First-principles data

PET-MAD-S 1.6 (machine-learned potential) run on KTaO3 [Pm-3m] finished: conventional cell volume (5 atoms) = 63.71 Å³
DFT-LDA run on Br₂ClInMg [P4/mmm] finished: cell volume = 128.1 Å³, number of atoms in the cell = 5